Ga$_2$Sc$_2$Li in P4/mbm by DFT-PBE -> unit cell volume 194.6 Å³, number of atoms in the cell 10